At the r2SCAN+rVV10 level, the (20-1) facet of monoclinic Y2O3 (space group C2/m) shows a surface semilocal EA of 2.00 eV and a semilocal ionisation potential IP = E_vac − E_V of 6.57 eV. As measured, Y2O3 (Ia-3) has a surface electron affinity of 1.84 eV.
At the r2SCAN+rVV10 level, the (100) facet of SmErO3 (space group Pnma) (remark: about 0.4 eV more on a face of like energy; 4f levels left out) shows a surface semilocal EA of 0.62 eV and a semilocal ionisation potential IP = E_vac − E_V of 6.00 eV.